Calculated properties

DFT (r2SCAN) predicts that NdLiS2 in C2/m has a formation energy of -2.0 eV per atom.
DFT (r2SCAN) gives PtHgF4 in I4/mcm a formation energy of -1.4 eV per atom.
r²SCAN+rVV10 predicts that ReRhAs2Te2 in P21212 has a formation energy of -0.3 eV per atom.
r²SCAN+U predicts that CoSiO3 in C2/c has a formation energy of -2.4 eV per atom.